Formula, Space group, System, Method, Electron effective mass [m₀]
monoclinic aluminum niobate, -, +0.8% uniaxial strain parallel to [010], AM05, 1.24
C2H9N5O7, P-1, -, r²SCAN+rVV10, 33.00
rhombohedral CuLaO3, -, -, DFT (r2SCAN), 1.30
BiHgCsBr3Cl3, P1, -, AM05, 1.13
IrAg2F6, C2/m, -, DFT (r2SCAN), 6.10
Zn5CdS3Se3, P3m1, -, PBEsol+U, 0.14
AgAlGeO4, I-4, -1.2% biaxial strain in the (001) plane, SCAN, 0.56
CdAg2GeTe4, I-4, -, hybrid DFT (HSE06), 0.09